Computed values

Task: estimate the PET-OMat-S (machine-learned potential) result for MgPdGa in P-6m2, #187.
Answer: wavenumber of the lowest-lying optical phonon at the Brillouin zone centre (negative if imaginary) 72.17 cm⁻¹

Q: What does HSE06 give for a Ta atom occupying a Sc lattice site (TaSc) in ScTiNi in Pnma, #62 (1 of 8 replaced)?
A: The energy of substitution is 0.89 eV.

Q: What does r2SCAN give for Sr2AlRuO6 in Fm-3m, #225 (at T = 600 K)?
A: The frequency at 50% cumulative lattice thermal conductivity for 100 nm grains is 150 cm⁻¹ and the frequency at 90% cumulative lattice thermal conductivity for 100 nm grains is 380 cm⁻¹.

Q: What does HSE06 give for the vacancy–F complex (V_{Ga}–F_{i}) in wurtzite gallium nitride in P63mc, #186 (remark: v_Ga–F_i(-4) may not be converged; v_Ga–F_i can rearrange into a lower defect)?
A: The metastable (3-/4-) charge transition level above the VBM is 2.96 eV and the metastable (3-/4-) charge transition level below the CBM is 0.24 eV.

Q: What does r2SCAN give for TaNb2Sn in P42/mmc, #131?
A: The heat of formation is -0.18 eV atom⁻¹.

Q: What does SevenNet-0 (machine-learned potential) give for PbZn5S6 in P3m1, #156?
A: The heat of formation is -0.72 eV atom⁻¹.

Task: estimate the PBEsol+SOC result for Ca2MgPt2 in Immm.
Answer: TCR at 300 K 0.35 % per K, specific electrical resistance at 77 K 2.1 μΩ-cm, electrical resistivity ρ at 300 K of a 8 nm wire oriented along the most favourable of the three axes 23 μΩ-cm, electronic mean free path λ at T = 300 K weighted by contribution to the current 15 nm, Drude relaxation time at 300 K 21 fs and electronic part of the thermal conductivity at 300 K derived from the electrical resistivity via the W–F law 64 W m-1 K-1

Q: What does r2SCAN give for Pt7Ga2Sn in I4/mmm, #139?
A: The ε″ (interband, 0.5 eV) is 33, the ε″ (interband, 0.75 eV) is 65, the ε″ (interband, 1 eV) is 53, the ε″ (interband, 1.25 eV) is 43, the ε″ (interband, 1.5 eV) is 47 and the ε″ (interband, 2 eV) is 26.

Task: estimate the r2SCAN result for Ag2InAlO4 in P-3m1, #164 (at T = 300 K).
Answer: lattice contribution to the thermal conductivity parallel to a 14 W m-1 K-1, lattice contribution to the b-axis thermal conductivity 14 W m-1 K-1 and lattice part of the thermal conductivity along c 18 W m-1 K-1

Q: What does r2SCAN give for Y3IrPt2In2Sn in Amm2, #38 (remark: metallic, and in good metals electrons carry most of the heat)?
A: The bulk-to-shear modulus ratio is 2.76, the longitudinal sound velocity is 4.08 km s⁻¹, the transverse acoustic velocity is 2.02 km s⁻¹, the average sound velocity is 2.26 km s⁻¹, the Debye temperature is 242 K and the κph,min is 0.58 W m-1 K-1.

Q: What does r2SCAN give for MgZn3S4 in R3m, #160?
A: The volume per atom is 19.6 Å³ per atom.

Task: estimate the r2SCAN result for MgHfIn2 in P4/mmm, #123.
Answer: ε″ (interband, 0.5 eV) 24, ε″ (interband, 0.75 eV) 19, ε″ (interband, 1 eV) 16, ε″ (interband, 1.25 eV) 17, ε″ (interband, 1.5 eV) 22 and ε″ (interband, 2 eV) 25

Task: estimate the HSE06+SOC result for the Mg0.9375Cd0.0625S–Sn0.0625Ge0.9375 heterointerface grown on Sn0.0625Ge0.9375(110).
Answer: ΔEv (Mg0.9375Cd0.0625S relative to Sn0.0625Ge0.9375) -3.168 eV, calculated Eg(Cd0.0625Mg0.9375S) 4.187 eV and calculated Eg(Ge0.9375Sn0.0625) 0.482 eV

Task: estimate the SevenNet-l3i5 (machine-learned potential) result for NaInCr2O8 in C2/m, #12.
Answer: modulus of rigidity (Hill average) 18.46 GPa, modulus of elasticity (Hill average) 45.72 GPa, νH 0.238, aggregate compressional wave velocity VP 4.019 km s⁻¹, transverse acoustic velocity vT in polycrystalline form 2.356 km s⁻¹ and Debye temperature derived from elastic moduli 312.7 K

Task: estimate the r2SCAN result for SrLaInO4 in Pca21, #29.
Answer: energy separation between the two highest valence bands 0.00 eV

Task: estimate the r2SCAN result for MgVO3 in Cmcm, #63 (uniaxial strain ε = -1% along [001]).
Answer: maximum local spin moment 0.789 μ_B, E_strain 0.911 meV per atom and uniaxial stress (+ tensile, − compressive) -2.107 GPa

Task: estimate the r2SCAN result for InGa5 in Cmmm, #65.
Answer: 11 component of the elastic stiffness tensor in Voigt notation 61.3 GPa, 12 component of the elastic stiffness tensor in Voigt notation 46.8 GPa, 13 component of the elastic stiffness tensor in Voigt notation 49.8 GPa, 22 component of the elastic stiffness tensor in Voigt notation 74.7 GPa, 23 component of the elastic stiffness tensor in Voigt notation 42.9 GPa and 33 component of the elastic stiffness tensor in Voigt notation 73.1 GPa

Q: What does r2SCAN give for B3N2P in I-4m2, #119 (under 20 GPa)?
A: The wavenumber of the lowest-lying optical phonon at the Brillouin zone centre (negative if imaginary) is 370.8 cm⁻¹, the Tr(κL)/3 at 300 K is 313.8 W m-1 K-1, the lattice thermal conductivity κ⊥ (normal to c) at 300 K is 348.5 W m-1 K-1 and the direction-averaged lattice contribution to the thermal conductivity at 300 K with every element isotopically pure is 353.4 W m-1 K-1.

Task: estimate the r2SCAN result for Sr2GeO3 in P3, #143.
Answer: calculated Eg 2.92 eV

Task: estimate the r2SCAN+U result for CaV2(PO4)3 in C2.
Answer: bulk-to-shear modulus ratio 2.47, longitudinal sound velocity 8.31 km s⁻¹, transverse acoustic velocity 4.26 km s⁻¹, average sound velocity 4.77 km s⁻¹, Debye temperature 610 K and κph,min 1.7 W m-1 K-1

Task: estimate the r2SCAN+U result for MgMnSnF6 in P312, #149.
Answer: K0 71 GPa

Q: What does r2SCAN give for NiPdSb in P4/nmm?
A: The density of states at the Fermi level is 0.67 per eV per atom.

Task: estimate the r2SCAN result for Heusler Cu2MnIn.
Answer: average interband contribution to Im(ε) in the 800–2500 nm range 11

Task: estimate the HSE06+SOC result for holes in marcasite FeS2 in Pnnm.
Answer: maximum power factor per unit relaxation time (PF/τ) at 300 K 6.5 ×10¹⁰ W/(m K² s), maximum power factor per unit relaxation time (PF/τ) at 600 K 17 ×10¹⁰ W/(m K² s) and maximum power factor per unit relaxation time (PF/τ) at 900 K 37 ×10¹⁰ W/(m K² s)

Q: What does r2SCAN give for Y12Cu5Al in Immm?
A: The density of states at the Fermi level is 0.78 per eV per atom.

Task: estimate the r2SCAN+U result for LiPbMnO4 in Imma, #74.
Answer: magnetization M 0.00 μB/atom

Task: estimate the r2SCAN with HSE06 band edges result for interstitial Se (Se_{i}) in copper selenophosphate (Cu3PSe4) in I-42m, #121 (in the growth limit that most favours this defect) (remark: further charges may be stable).
Answer: defect formation energy of the 0 charge state for EF at the valence band edge 2.52 eV, defect formation energy of the -1 charge state for EF at the valence band edge 3.66 eV and defect formation energy of the -2 charge state for EF at the valence band edge 4.60 eV

Q: What does r2SCAN give for chalcopyrite BeSnAs2 in I-42d, #122?
A: The ε∞ is 11.5, the ionic part of the relative permittivity is 1.82, the refraction index is 3.39, the birefringence is 0.114, the R (below Eg) is 0.296 and the electronic part of the polarisability (αel) is 16.5 Å³ per formula unit.

Task: estimate the r2SCAN result for Ir2CrAl in I4/mmm, #139.
Answer: Bader partial charge averaged over Ir sites -1.62 e, Bader partial charge averaged over Cr sites 1.08 e and Bader partial charge averaged over Al sites 2.17 e

Task: estimate the r2SCAN+rVV10 result for LiH6I in Immm, #71.
Answer: energy above the hull (EAH) 70 meV per atom, atomization energy per atom 2.41 eV atom⁻¹, density 1.81 g cm⁻³ and spin-orbit-corrected formation energy per atom -0.271 eV atom⁻¹

Task: estimate the PET-OMat-S (machine-learned potential) result for Cu2HfZr2S8 in C2/m, #12.
Answer: heat of formation -1.05 eV atom⁻¹

Q: What does r2SCAN+rVV10 with HSE06 band edges give for Cd vacancy in HgCdS2 in Pna21?
A: The (4+/2+) charge transition level above the VBM is 0.05 eV, the (4+/2+) charge transition level below the CBM is 1.27 eV, the (2+/0) charge transition level above the VBM is 0.54 eV, the (2+/0) charge transition level below the CBM is 0.78 eV, the (0/2-) charge transition level above the VBM is 0.80 eV and the (0/2-) charge transition level below the CBM is 0.52 eV.